Crystal; Symmetry; Case; Theory; Outer atoms move out from slab middle (F) [Å]
NbVF6(011); #2; F termination above 2 F; r2SCAN+U; -0.01